First-principles data

r²SCAN gives KBe2Sb2 (I4/mmm) a volume of the unit cell of 238.8 Å³ and a number of formula units Z of 2. LAK predicts that GaSiO3 (P-31m) has a volume of the unit cell of 116.6 Å³ and a number of formula units Z of 2. PBEsol predicts that Sc2TiGeN (P4/mmm) has a volume of the unit cell of 75.84 Å³, a number of atoms in the cell of 5 and a volume per atom of 15.17 Å³. HSE06 predicts that Ba2PtTiO5 (Pmm2) has a volume of the unit cell (9 atoms) of 127.9 Å³.